Computed values

- R$\bar{3}$m CuRhO$_2$ (01$\bar{1}$2)/P4$_2$/mnm TiO$_2$ (100) junction: r2SCAN+rVV10 ideal work of separation 1.16 J/m², shortest nearest-neighbour distance across the interface 1.97 angstrom, interface dipole Δ -0.911 eV
- P6$_3$/mmc MoSe$_2$ (0001)/Fm$\bar{3}$m CeO$_2$ (111) junction: r2SCAN+rVV10 ideal work of separation 0.37 J/m², shortest nearest-neighbour distance across the interface 3.07 angstrom, interface dipole Δ -0.02 eV
- P2$_1$3 CoSi (111)/I4/mcm CoSn$_2$ (100) junction: r2SCAN+rVV10 ideal work of separation 2.54 J/m², shortest nearest-neighbour distance across the interface 2.20 angstrom, contact potential difference Φ(CoSi) − Φ(CoSn$_2$) 0.66 eV
- Im-3m Li(110) on Fd-3m LuRh2(110): r2SCAN+rVV10 ideal work of separation 2.39 J/m², shortest nearest-neighbour distance across the interface 2.36 angstrom, contact potential difference Φ(Li) − Φ(LuRh$_2$) -1.08 eV